DFT results

We ran HSE06 hybrid DFT on In3PdPt2U3 (space group #174) and found that its DOS near EF (about ±0.4 eV) is 0.440 states/eV per atom, its spin polarization ratio near the Fermi energy is 8.43 % and its largest single-site spin moment (m_max) is 2.124 μB. When a neutral H vacancy defect (Vac_H) in HNi2 (space group #164) (27-atom supercell) is calculated with AM05, the DOS near EF (about ±0.4 eV) is 1.454 states/eV per atom, the spin polarization ratio near the Fermi energy is -24.46 %, the total spin magnetic moment of the cell is 3.8 μB and the largest single-site spin moment (m_max) is 0.277 μB. When MoNb3S8 (space group #160) is calculated with vdW-DF3-opt2, the DOS near EF (about ±0.4 eV) is 0.645 states/eV per atom. When Ni on the Ir site (Ni_Ir) in Ir3Sn7 (space group #229) (1 in every 12 substituted) is calculated with r2SCAN meta-GGA, the DOS near EF (about ±0.4 eV) is 0.295 states/eV per atom. When Al6NiTi (space group #12) (ordering with C2/m symmetry, 50% of pairs unlike) is calculated with BLYP, the DOS near EF (about ±0.4 eV) is 0.435 states/eV per atom. We ran r²SCAN+SOC on ordered Hf0.25Ti1.75N (space group #44) and found that its DOS near EF (about ±0.4 eV) is 0.461 states/eV per atom. We ran TM on ZrTiTa2Si2 (space group I4mm) and found that its DOS near EF (about ±0.4 eV) is 0.551 states/eV per atom. We ran DFT (PBEsol) on a neutral Fe vacancy defect (Vac_Fe) (4-fold site) in Al3B2Fe5 (space group #127) (40-atom supercell) and found that its DOS near EF (about ±0.4 eV) is 0.897 states/eV per atom, its spin polarization ratio near the Fermi energy is -50.19 %, its total spin magnetic moment of the cell is 13.32 μB and its largest single-site spin moment (m_max) is 1.020 μB. When Pt on the Y site (Pt_Y) in AlB2-type B2Y (1 in every 18 substituted) is calculated with DFT-LDA, the DOS near EF (about ±0.4 eV) is 0.329 states/eV per atom. We ran r²SCAN+rVV10 on Fe2Ga2O5 (space group P-3m1) (spins alternating (11-20) planes) and found that its DOS near EF (about ±0.4 eV) is 0.258 states/eV per atom, its largest single-site spin moment (m_max) is 3.614 μB and its ΔE relative to the FM-initialized calculation is 98.32 meV per Fe atom. We ran HSE06 hybrid DFT on AlPdTi (space group #194) and found that its DOS near EF (about ±0.4 eV) is 0.502 states/eV per atom. We ran r2SCAN meta-GGA on NbPdPtRh (space group #99) (keeping the CrRhPtPd lattice) and found that its DOS near EF (about ±0.4 eV) is 0.756 states/eV per atom. We ran r2SCAN meta-GGA on a neutral H interstitial in Hf6CN (space group P-31c) (32-atom cell) and found that its DOS near EF (about ±0.4 eV) is 0.606 states/eV per atom. We ran HSE06 hybrid DFT on a neutral Se vacancy defect (Vac_Se) (site 2 of 6) in NbSe3TeW (space group #156) (48-atom supercell) (remark: doubtful: the cells may differ in a second way, such as a distortion that only some of them made, so their differences needn't come from the stated change) and found that its DOS near EF (about ±0.4 eV) is 0.396 states/eV per atom. When a neutral La vacancy defect (Vac_La) (next to 1 As, 2 S and 3 Te) in AsLa8S3Te4 (space group #166) (32-atom supercell) is calculated with r²SCAN+SOC, the DOS near EF (about ±0.4 eV) is 0.446 states/eV per atom. We ran AM05 on L21 Co2GeMn and found that its DOS near EF (about ±0.4 eV) is 0.441 states/eV per atom, its spin polarization ratio near the Fermi energy is 54.14 % and its largest single-site spin moment (m_max) is 2.996 μB. Experiment gives Co2GeMn (Fm-3m) an ordered moment of 3.6 μB (L21, for Mn). When BaIn2 (space group #191) is calculated with GAM (remark: doubtful: it relaxed to a cell whose proportions differ from the given one's by over 8%), the DOS near EF (about ±0.4 eV) is 0.757 states/eV per atom. When F4Tl2V (space group #139) is calculated with BEEF-vdW, the DOS near EF (about ±0.4 eV) is 0.439 states/eV per atom, the spin polarization ratio near the Fermi energy is 74.29 % and the largest single-site spin moment (m_max) is 2.495 μB. We ran HISS on TaCo2Al5 (space group P2/m) and found that its DOS near EF (about ±0.4 eV) is 0.298 states/eV per atom. When Pb on the Mn site (Pb_Mn) in L21 AlCo2Mn (25% Pb-doped) is calculated with PBEsol+SOC, the DOS near EF (about ±0.4 eV) is 0.689 states/eV per atom, the total spin magnetic moment of the cell is 13.27 μB, the largest single-site spin moment (m_max) is 2.812 μB and the maximum absolute site-resolved orbital moment m_orb is 0.018 μB. When a neutral Rh vacancy defect (Vac_Rh) in CuFeGa2Rh4 (space group #123) (32-atom supercell) is calculated with r2SCAN meta-GGA, the DOS near EF (about ±0.4 eV) is 0.445 states/eV per atom, the spin polarization ratio near the Fermi energy is -24.26 %, the total spin magnetic moment of the cell is 18.64 μB and the largest single-site spin moment (m_max) is 3.459 μB. We ran HSE06 hybrid DFT on a neutral Nb vacancy defect (Vac_Nb) (site 2 of 4) in As2Nb3P (space group #44) (36-atom supercell) and found that its DOS near EF (about ±0.4 eV) is 0.325 states/eV per atom. We ran r2SCAN meta-GGA on La2PdPtGe4 (space group C2/m) (2 + 2 superlattice) and found that its DOS near EF (about ±0.4 eV) is 0.365 states/eV per atom. When Au6MgZn5 (space group #12) is calculated with BEEF-vdW, the DOS near EF (about ±0.4 eV) is 0.240 states/eV per atom.